{"formula": "InGa2Al3P6", "sg": "#8", "xc": "MACE-MPA-0+D3(BJ) (machine-learned potential)", "cell volume [Å³]": 507.0, "number of formula units Z": 2}
{"formula": "AgInSO", "sg": "#10", "xc": "SevenNet-l3i5 (machine-learned potential)", "cell volume (8 atoms) [Å³]": 146.8}